Simulation summary

## tetragonal CaScSb (P4/nmm, #129)
PBEsol results
elastic modulus C33: 100.6 GPa
elastic modulus C44: 30.16 GPa
Drude ħω_p (rms average over x, y and z): 2.127 eV
bare in-plane plasma frequency ωp,ab: 2.169 eV
bare c-axis plasma frequency ωp,c: 2.041 eV
ρ0λ averaged over transport directions: 23.62 10⁻¹⁶ Ω m²